DFT results

Ca2Ga2O2Se3 [Pbcn] was studied in HSE06, where its volume of the conventional unit cell equals 885.2 Å³ and its number of atoms in the cell equals 36.
Within PBE, the tin indium selenide SnIn2Se4 [I-4m2] is found to have a unit-cell volume of 386.8 Å³ and a number of atoms in the cell of 14.
Within r²SCAN, RbVN2 [I-42d] is found to have a volume of the unit cell (Z = 4) of 272.8 Å³.
Within MACE-MPA-0 (machine-learned potential), Nb8Mn intermetallic [I4/mmm] is found to have a cell volume V (Z = 2) of 313.5 Å³ and a volume per atom of 17.41 Å³.
Within PET-OMAD-S (machine-learned potential), the gallium aluminum indium phosphide Ga6AlInP8 [Pm] is found to have a volume of the unit cell of 332.5 Å³ and a number of atoms in the cell of 16.
Co4Cu5 intermetallic [I4/mmm] was studied in MACE-MPA-0 (machine-learned potential), where its unit cell volume (Z = 2) equals 206.9 Å³.
Within r²SCAN, MgLiCuGeSTe3 [P1] is found to have a unit-cell volume of 214.4 Å³ and a number of atoms in the cell of 8.
Within N12, the sodium gold selenide NaAuSe [Cmme] is found to have a unit cell volume (Z = 4) of 316.8 Å³ and a volume per atom of 26.40 Å³.
Within PET-OMat-S (machine-learned potential), AuInBi intermetallic [P63mc] is found to have a volume of the conventional unit cell of 166.0 Å³ and a number of atoms in the cell of 6.
CsAu2In2 intermetallic [C2/m] was studied in r²SCAN, where its cell volume V equals 300.0 Å³ and its number of formula units Z equals 2.
Within r²SCAN, the indium aluminum phosphide In2AlP3 [Imm2] is found to have a unit cell volume of 285.4 Å³ and a number of formula units Z of 2.
Within r²SCAN, NaAgS [C2/m] is found to have a unit cell volume of 837.0 Å³, a number of formula units Z of 12 and a volume per atom of 23.25 Å³.
the rubidium sodium gold antimonide RbNaAuSb [Ama2] was studied in PBEsol, where its volume of the conventional unit cell (Z = 4) equals 502.6 Å³ and its volume per atom equals 31.41 Å³.
alpha-V2O5 [Pmmn] was studied in PET-OMat-S (machine-learned potential) (remark: doubtful: it relaxed to a cell whose proportions differ from the given one's by over 8%), where its unit cell volume equals 198.1 Å³, its number of atoms in the cell equals 14 and its volume per atom equals 14.15 Å³.
Ti4GaSn intermetallic [C2/m] was studied in PET-OMAD-S (machine-learned potential), where its cell volume V (12 atoms) equals 201.6 Å³ and its volume per atom equals 16.80 Å³.
Ti2NbMo3 intermetallic [R-3m] was studied in HSE06, where its volume of the unit cell (hexagonal axes, 18 atoms) equals 305.4 Å³.
Within HSE12s, SbInO3 [R3c] (remark: doubtful) is found to have a unit-cell volume (hexagonal axes) of 469.4 Å³, a number of formula units Z of 6 and a volume per atom of 15.65 Å³.
Rb2PdSeS [C2/m] was studied in MACE-MPA-0 (machine-learned potential), where its conventional cell volume equals 580.7 Å³ and its number of atoms in the cell equals 20.
YNiIn2 [Cmcm] was studied in r²SCAN, where its conventional cell volume (Z = 4) equals 329.4 Å³ and its volume per atom equals 20.59 Å³.
La2S3 [Pnma] was studied in r²SCAN, where its cell volume V (Z = 4) equals 505.0 Å³ and its volume per atom equals 25.25 Å³.
Within r²SCAN, La3Rh2 [P-3m1] is found to have a volume of the conventional unit cell of 146.2 Å³ and a number of atoms in the cell of 5.
Hf3Te2 [P-3m1] was studied in optB86b-vdW, where its unit-cell volume equals 125.5 Å³ and its number of formula units Z equals 1.
Within r²SCAN, HfNbFe3Al intermetallic [R3m] is found to have a cell volume V (hexagonal axes, Z = 3) of 258.3 Å³.
MgZn5S5Se [P3m1] was studied in r²SCAN, where its conventional cell volume (12 atoms) equals 247.1 Å³.